Simulation summary

Ta₂CSe₂ (C2/m) was studied in rVV10, where its theoretical band-gap energy equals 0.00 eV.

Within HSE06, Ag₂CdSiSSe₃ (Cm) is found to have a theoretical band-gap energy of 1.54 eV.

Within HSE06, Co₄NiPt (Pmmm) is found to have a theoretical band-gap energy of 0.00 eV.

PdAgAu (C2) was studied in HSE06, where its theoretical band-gap energy equals 0.00 eV.

Within HSE06, Ba₃AgIO₇ (Cmcm) is found to have a theoretical band-gap energy of 1.74 eV.

Within B3LYP, BiSeBr (P21/m) is found to have a theoretical band-gap energy of 2.30 eV. As measured, BiSeBr (Pnma) has an optical gap of 1.54 eV (light polarised E perpendicular to c).

Within GW (G₀W₀@r²SCAN), AgAu₃Ga₄O₈ (R-3m) (using the AgAu₃In₄O₈ cell parameters) is found to have a theoretical band-gap energy of 0.97 eV.

Within rVV10, Co₃Pt₄Cu₅ (P3m1) is found to have a theoretical band-gap energy of 0.00 eV.